With HSE06 hybrid DFT, we obtain for ordered Hf<sub>0.5</sub>Zr<sub>0.5</sub>Ta<sub>0.5</sub>Nb<sub>0.5</sub>Sn (Ama2) (remark: doubtful: it includes the strain energy of another functional's geometry) a ΔE vs. C2 order of 0.636 meV atom⁻¹.

With r2SCAN meta-GGA, we obtain for Zn<sub>2</sub>SnPbAs<sub>2</sub>Sb<sub>2</sub> (Ama2) a ΔE vs. C2 order of 10.36 meV atom⁻¹.